C₁₂H₁₅NOS in P1̄ by r²SCAN + spin-orbit coupling → magnitude of the valence-band spin splitting 0.00 meV, linear-in-k valence-band spin-splitting parameter 0.00 eV Å, spin splitting of the conduction band 0.00 meV, conduction-band spin-splitting coefficient α 0.00 eV Å
As1 Ca1 Pd1 in Pnma by r²SCAN + spin-orbit coupling → magnitude of the valence-band spin splitting 0.00 meV, linear-in-k valence-band spin-splitting parameter 0.00 eV Å, spin splitting of the conduction band 0.00 meV, conduction-band spin-splitting coefficient α 0.00 eV Å
Pb3 Ra1 Se4 in Cmmm by r²SCAN + spin-orbit coupling → magnitude of the valence-band spin splitting 0.00 meV, linear-in-k valence-band spin-splitting parameter 0.00 eV Å, spin splitting of the conduction band 0.00 meV, conduction-band spin-splitting coefficient α 0.00 eV Å
RbSrInO3 in Cmcm by r²SCAN + spin-orbit coupling → magnitude of the valence-band spin splitting 0.00 meV, linear-in-k valence-band spin-splitting parameter 0.00 eV Å, spin splitting of the conduction band 0.00 meV, conduction-band spin-splitting coefficient α 0.00 eV Å